According to MACE-MPA-0 (machine-learned potential), ScGaO$_{3}$ in C2/m, #12 has a unit cell volume of 242.7 Å³, a number of atoms in the cell of 20 and a volume per atom of 12.13 Å³.

According to DFT-PBEsol, hafnium germanate in Cmmm, #65 has a volume of the unit cell of 131.1 Å³ and a number of formula units Z of 2.

At the PET-OMat-S (machine-learned potential) level, Na$_{2}$In$_{3}$Sn$_{3}$ in Pmmm, #47 shows a unit cell volume of 213.1 Å³, a number of formula units Z of 1 and a volume per atom of 26.63 Å³.

At the DFT (r2SCAN) level, Ba$_{2}$Pb in Pnma, #62 shows a volume of the conventional unit cell of 544.1 Å³ and a number of atoms in the cell of 12.

According to vdW-DF3-opt2, YHfGe in P4/nmm, #129 has a conventional cell volume (6 atoms) of 134.0 Å³.

According to r2SCAN+rVV10, Cs$_{2}$SnCl$_{4}$ in I4/mmm, #139 has a volume of the conventional unit cell (14 atoms) of 518.3 Å³ and a volume per atom of 37.02 Å³.

According to EAM (force field), Cu$_{3}$Al in Pm$\bar{3}$n, #223 has a cell volume of 107.5 Å³, a number of atoms in the cell of 8 and a volume per atom of 13.44 Å³.

According to hybrid DFT (HSE06), CsCaBiBr$_{6}$ in P$\bar{3}$1c, #163 has a volume of the unit cell (18 atoms) of 791.7 Å³.

At the hybrid DFT (HSE06) level, HfGe$_{2}$O$_{6}$ in C2/c, #15 shows a cell volume of 508.7 Å³, a number of formula units Z of 4 and a volume per atom of 14.13 Å³.

At the DFT-PBEsol level, InGa$_{2}$AlAs$_{4}$ in I$\bar{4}$2m, #121 shows a unit cell volume of 384.6 Å³ and a number of formula units Z of 2.

According to r2SCAN+U, Rb2NaCeBr6 in P21/c has a volume of the conventional unit cell (20 atoms) of 728.0 Å³.

At the DFT (r2SCAN) level, BeB$_{2}$S$_{4}$ in P4$_{2}$/m, #84 shows a cell volume of 336.1 Å³ and a number of atoms in the cell of 14.

At the r2SCAN+D3(BJ) level, SnS2 in P21/c shows a unit cell volume of 330.5 Å³ and a number of formula units Z of 4.

At the DFT-PBEsol level, CsZnAgSe$_{2}$ in Cmme, #67 shows a unit-cell volume (Z = 4) of 561.9 Å³.

At the SevenNet-l3i5 (machine-learned potential) level, Y$_{6}$Pd$_{4}$MgGa in I4/mmm, #139 shows a unit cell volume (Z = 2) of 547.7 Å³ and a volume per atom of 22.82 Å³.

According to r2SCANh, InAsTe$_{3}$ in P2$_{1}$/m, #11 has a cell volume V of 310.9 Å³, a number of atoms in the cell of 10 and a volume per atom of 31.09 Å³.